First-principles data

La₃Ga₄Cl in No. 140 | DFT-r2SCAN | hull distance: 0.0 meV/atom | atomization energy per atom: 4.21 eV atom⁻¹ | total DOS at the Fermi energy: 0.30 per eV per atom | Sommerfeld constant without mass enhancement: 5.68 mJ/(mol K²) | calculated density: 6.33 g/cc
Zr2CrNiIr2Al2 in P-4m2 | DFT-r2SCAN | hull distance: 62 meV/atom | atomization energy per atom: 5.86 eV atom⁻¹ | total DOS at the Fermi energy: 0.20 per eV per atom | Sommerfeld constant without mass enhancement: 3.76 mJ/(mol K²) | calculated density: 9.75 g/cc | E_form (SOC): -0.733 eV atom⁻¹
LaYGeSe in No. 160 | r²SCAN+rVV10 | hull distance: 39 meV/atom | atomization energy per atom: 5.48 eV atom⁻¹ | total DOS at the Fermi energy: 0.14 per eV per atom | Sommerfeld constant without mass enhancement: 1.36 mJ/(mol K²) | calculated density: 5.78 g/cc
Mn₃InC in No. 221 | DFT-r2SCAN | hull distance: 0.0 meV/atom | atomization energy per atom: 4.05 eV atom⁻¹ | total DOS at the Fermi energy: 0.47 per eV per atom | Sommerfeld constant without mass enhancement: 5.50 mJ/(mol K²) | calculated density: 7.10 g/cc
Ag₃GaAl in No. 63 | DFT-r2SCAN | hull distance: 81 meV/atom | atomization energy per atom: 2.98 eV atom⁻¹ | total DOS at the Fermi energy: 0.24 per eV per atom | Sommerfeld constant without mass enhancement: 2.85 mJ/(mol K²) | calculated density: 8.29 g/cc
Tl₃Cu₂ZnF₉ in No. 164 | DFT-r2SCAN | hull distance: 34 meV/atom | atomization energy per atom: 3.58 eV atom⁻¹ | total DOS at the Fermi energy: 0.11 per eV per atom | Sommerfeld constant without mass enhancement: 3.8 mJ/(mol K²) | calculated density: 7.84 g/cc | E_form (SOC): -1.982 eV atom⁻¹
LiSrRu2O8 in C2/m | DFT-r2SCAN | hull distance: 96 meV/atom | atomization energy per atom: 4.67 eV atom⁻¹ | total DOS at the Fermi energy: 0.32 per eV per atom | Sommerfeld constant without mass enhancement: 9.0 mJ/(mol K²) | calculated density: 3.96 g/cc
La₄HfN₅ in No. 79 | DFT-r2SCAN | hull distance: 25 meV/atom | atomization energy per atom: 6.21 eV atom⁻¹ | total DOS at the Fermi energy: 0.21 per eV per atom | Sommerfeld constant without mass enhancement: 5.0 mJ/(mol K²) | calculated density: 7.79 g/cc | E_form (SOC): -1.604 eV atom⁻¹
Mg4VPd15 in P4/mmm | DFT-r2SCAN | hull distance: 9 meV/atom | atomization energy per atom: 4.08 eV atom⁻¹ | total DOS at the Fermi energy: 0.89 per eV per atom | Sommerfeld constant without mass enhancement: 41.8 mJ/(mol K²) | calculated density: 9.63 g/cc
Ca2Pd3As5 in Ibam | DFT-r2SCAN | hull distance: 116 meV/atom | atomization energy per atom: 3.74 eV atom⁻¹ | total DOS at the Fermi energy: 0.40 per eV per atom | Sommerfeld constant without mass enhancement: 9.5 mJ/(mol K²) | calculated density: 6.49 g/cc
Sc₂TaCo₉ in No. 166 | DFT-r2SCAN | hull distance: 87 meV/atom | atomization energy per atom: 4.96 eV atom⁻¹ | total DOS at the Fermi energy: 1.10 per eV per atom | Sommerfeld constant without mass enhancement: 31.2 mJ/(mol K²) | calculated density: 8.62 g/cc | E_form (SOC): -0.086 eV atom⁻¹
YMg₂Cu₃ in No. 194 | DFT-r2SCAN | hull distance: 64 meV/atom | atomization energy per atom: 3.33 eV atom⁻¹ | total DOS at the Fermi energy: 0.50 per eV per atom | Sommerfeld constant without mass enhancement: 7.02 mJ/(mol K²) | calculated density: 5.17 g/cc